HSEsol predicts that NdO₄V (I4₁/amd) has a conventional cell volume of 338.9 Å³, a number of atoms in the cell of 24 and a volume per atom of 14.12 Å³.

DFT-PBEsol gives K₂SeSnTe (P2₁/m) a conventional cell volume (10 atoms) of 380.2 Å³.

DFT-PBE predicts that CoFeP (P4/nmm) has a conventional cell volume (6 atoms) of 66.84 Å³.

PET-MAD-S 1.6 (machine-learned potential) predicts that Ga₃InO₆ (R3̄) has a conventional cell volume (hexagonal axes, 30 atoms) of 328.9 Å³ and a volume per atom of 10.96 Å³.